First-principles data

La3O12Y5 (#1) by r2SCAN -> frequency of the strongest IR mode 284 cm^-1, intensity of the strongest IR band 1435 km/mol, ΣI_IR 17504 km/mol, highest polar longitudinal optical phonon frequency 590 cm^-1
YAg2In (Fm-3m) by r2SCAN -> rms Fermi velocity 0.74 ×10⁶ m/s, ħω_ln 7.8 meV, root-mean-square phonon energy ħω_2 weighted by electron–phonon coupling 11 meV, λ⟨(ħω)²⟩ 46 meV², λ-weighted median phonon energy 7.3 meV, ħω_max 21 meV
Rb2AcYTeS3 (Pm) by TM -> mean atomic volume 31.9 Å3/atom
CeCo3F12Na2 (#166) by r2SCAN+U -> occupation n_2p per F atom 5.6, normalized first moment of the occupied F 2p projected density of states about the VBM -3.49 eV